Q: What does r²SCAN+D3(BJ) give for tetragonal SnO?
A: The volume of the unit cell (Z = 2) is 68.86 Å³.

Q: What does r²SCAN+SOC give for La$_6$Al$_2$O (space group Fm$\bar{3}$m, No. 225)?
A: The unit cell volume is 1038 Å³ and the number of formula units Z is 4.

Task: estimate the r2SCAN result for LuFeNi (space group Imma).
Answer: volume of the conventional unit cell (12 atoms) 182.8 Å³

Q: What does r2SCAN give for Nb$_3$V$_2$Fe (space group P2/m, No. 10)?
A: The unit cell volume is 90.26 Å³ and the number of atoms in the cell is 6.